Computed values

Formula & Symmetry & Theory & Reflectance (450 nm) [%] & Reflectance (550 nm) [%] & Reflectance (633 nm) [%] & Reflectance (650 nm) [%] \\
\hline
intermetallic Pt$_{2}$NiSn & P4/mmm & DFT (r2SCAN) & 59 & 68 & 67 & 66 \\